Computed values

formula  symmetry  method  remark  total spin moment [μB/formula unit]
rhombohedral Hf3CrSc3N8  R-3m, no. 166  HSEsol  another spin order may be lower  2.92
cubic Re3FeO12  I213, no. 199  r2SCAN+U  the magnetic order is undecided  5.00
rhombohedral Ti2Pb2SrBa3O12  R-3, no. 148  r²SCAN  -  0.00
VCrFe5  I4mm  r²SCAN  doubtful; another spin order may be lower  10.15
orthorhombic Ni3PtCoFe3  Pmm2, no. 25  r²SCAN  another spin order may be lower  13.28
Fe3PtNi3  R3m  GGA-PBE  another spin order may be lower  10.24
LiBaH3  Pm-3m  rev-vdW-DF2  -  0.00
monoclinic SnScSbS5  C2/m, no. 12  r2SCAN+rVV10  -  0.00